Computed values

At the hybrid DFT (HSE06) level, a vacancy–antimony defect pair (VSn–SbSn) in cassiterite (stannic oxide) (remark: Sb_Sn–v_Sn(+1) can rearrange into a lower defect; the host may rearrange around Sb_Sn–v_Sn(+1); Sb_Sn–v_Sn can rearrange into a lower defect; v_Sn(0) can rearrange into a lower defect; the host may rearrange around v_Sn(0); v_Sn can rearrange into a lower defect) shows a pair binding energy (Fermi energy at the valence band edge, isolated defects minus complex) of 0.61 eV.
At the hybrid DFT (HSE06) level, a hydrogen–silicon defect pair (H_i–Si_Zn) in wurtzite zinc(II) oxide in P63mc, no. 186 shows a pair binding energy (Si_Zn^{+2} + H_i^{+1} -> (Si_Zn-H_i)^{+3}, isolated defects minus complex) of -0.93 eV and a pair binding energy (Si_Zn^{+2} + H_i^{+1} + 2 e⁻ -> (Si_Zn-H_i)^{+1}, isolated defects minus complex) of -0.43 eV.
At the PBE0 level, a lithium–nitrogen defect pair (Li_i–N_O) in low quartz (silicon dioxide) shows a pair binding energy (N_O^{0} + Li_i^{+1} -> (N_O-Li_i)^{+1}, isolated defects minus complex) of 0.14 eV and a pair binding energy (N_O^{-1} + Li_i^{+1} -> (N_O-Li_i)^{0}, isolated defects minus complex) of 1.57 eV.
At the PBE0 level, a copper–carbon defect pair (Cu_i–C_O) in alpha-aluminium oxide (remark: C_O–Cu_i(+8) may not be converged; C_O(+6) may not be converged; a level of C_O–Cu_i may be missing) shows a pair binding energy (C_O^{+6} + Cu_i^{+2} -> (C_O-Cu_i)^{+8}, isolated defects minus complex) of -3.06 eV.